Formula & Space group & Functional & Conventional cell volume (16 atoms) [Å³] \\
\hline
cubic TiIrHgAl & #216 & r²SCAN & 256.4 \\